We ran HSE06+SOC on holes in stannite-type Cu2HgGeS4 and found that its highest power factor over relaxation time (300 K) is 15 ×10¹⁰ W/(m K² s), its highest power factor over relaxation time (600 K) is 42 ×10¹⁰ W/(m K² s) and its highest power factor over relaxation time (900 K) is 73 ×10¹⁰ W/(m K² s).
We ran r2SCAN+SOC on CB electrons in C14H16N2O8Zn (space group #2) and found that its highest power factor over relaxation time (300 K) is 7.4 ×10¹⁰ W/(m K² s), its highest power factor over relaxation time (600 K) is 11 ×10¹⁰ W/(m K² s) and its highest power factor over relaxation time (900 K) is 11 ×10¹⁰ W/(m K² s).
We ran HSE06+SOC on holes in Ba3Ta2O8 (space group R-3m) and found that its highest power factor over relaxation time (300 K) is 20 ×10¹⁰ W/(m K² s), its highest power factor over relaxation time (600 K) is 22 ×10¹⁰ W/(m K² s) and its highest power factor over relaxation time (900 K) is 20 ×10¹⁰ W/(m K² s).
We ran r2SCAN+SOC on electrons in Sr4GaTaO8 (space group Cmmm) and found that its highest power factor over relaxation time (with a coefficient of at least 100 microvolt per K, 300 K) is 6.4 ×10¹⁰ W/(m K² s).
When electrons in TaSb2 (space group C2/m) is calculated with r2SCAN+SOC (remark: The undoped crystal's own electrons and holes change the coefficient by 10 μV/K or more up to 10²⁰ per cm³ at 300 K, up to 10²⁰ at 600 K and up to 10²¹ at 900 K, and the second set's often at heavier doping and lower temperature too. Those values hang on the overlap, and on giving electrons and holes the same relaxation time. HSE06 gives these bands no gap), the highest power factor over relaxation time (300 K) is 5.4 ×10¹⁰ W/(m K² s), the highest power factor over relaxation time (600 K) is 14 ×10¹⁰ W/(m K² s) and the highest power factor over relaxation time (900 K) is 19 ×10¹⁰ W/(m K² s).
When holes in Mg2HgTe3 (space group #9) is calculated with r2SCAN+SOC, the highest power factor over relaxation time (300 K) is 7.2 ×10¹⁰ W/(m K² s), the highest power factor over relaxation time (600 K) is 20 ×10¹⁰ W/(m K² s) and the highest power factor over relaxation time (900 K) is 31 ×10¹⁰ W/(m K² s).
When electrons in Cu2SiSe3 (space group Cc) is calculated with r2SCAN+SOC (remark: The undoped crystal's own electrons and holes change the coefficient by 10 μV/K or more up to 10¹⁸ per cm³ at 900 K, and the second set's often at heavier doping and lower temperature too. Those values hang on the gap, and on giving electrons and holes the same relaxation time. r2SCAN usually makes a gap too narrow. HSE06 gives these bands a gap of 1.37 eV), the highest power factor over relaxation time (with a coefficient of at least 100 microvolt per K, 300 K) is 1.4 ×10¹⁰ W/(m K² s) and the highest power factor over relaxation time (with a coefficient of at least 100 microvolt per K, 600 K) is 15 ×10¹⁰ W/(m K² s).
We ran r2SCAN+SOC on holes in arsenopyrite-type rhodium diantimonide (remark: The undoped crystal's own electrons and holes change the coefficient by 10 μV/K or more up to 10¹⁹ per cm³ at 300 K, up to 10²⁰ at 600 K and up to 10²⁰ at 900 K, and the second set's often at heavier doping and lower temperature too. Those values, of which some even have their sign reversed, hang on the gap, and on giving electrons and holes the same relaxation time. HSE06 gives these bands a gap of 0.14 eV) and found that its highest power factor over relaxation time (with a coefficient of at least 100 microvolt per K, 300 K) is 11 ×10¹⁰ W/(m K² s).